orthorhombic BaMgH4 (space group Cmcm), Bi replacing Mg, 1 in 8 / PBEsol / total spin magnetic moment of the cell 1 μB / maximum atom-resolved spin moment 0.086 μB
tetragonal RuSb2O6 (space group P4_2/mnm) / r2SCAN / Ru-4d N(E_F) per eV per Ru atom 2.11 / Sb-5s N(E_F) per eV per Sb atom 0.045 / Sb-5p N(E_F) per eV per Sb atom 0.015 / O-2p N(E_F) per eV per O atom 0.088
WSe2 on ZrSe2 / HSE06 with r²SCAN's spin-orbit shift / computed energy gap of ZrSe2 1.08 eV / computed energy gap of WSe2 1.72 eV
rhombohedral Au4SnP10 (space group R3m) / r2SCAN / number of 5d electrons per gold atom in filled states 9.6 / Au 5d-band center vs. E_F (occupied states) -5.00 eV / number of 5s electrons per tin atom in filled states 1.6 / Sn 5s-band center vs. E_F (occupied states) -7.71 eV / number of 5p electrons per tin atom in filled states 2.4 / Sn 5p-band center vs. E_F (occupied states) -4.24 eV
AuS2TaO7 (space group Cmcm) / vdW-DF2 / photon energy at which the absorption coefficient reaches 10 μm⁻¹ 3.595 eV / reflectivity R(λ = 589 nm) 15.50 % / refractive index at a wavelength of 589 nm 2.298 / Im(ñ) at 589 nm 0.045 / refractive index at a wavelength of 193 nm 1.684 / Im(ñ) at 193 nm 0.835
hexagonal Hf9Mo4Si (space group P6_3/mmc), (10-11) facet / r2SCAN / surface energy 2.3 J/m²
tetragonal ZnAl2SnP4 (space group I-4) / HSE06+D3 / atomic volume 21 Å³ per atom
orthorhombic Co5Ni (space group Amm2) / r2SCAN / electric field gradient V_zz at Ni 0.86 ×10²¹ V/m² / η_Q(Ni) 0.72 / absolute value of eQV_zz/h at the nickel nucleus 3.39 MHz / highest zero-field quadrupole resonance frequency of the Ni nuclei 1.84 MHz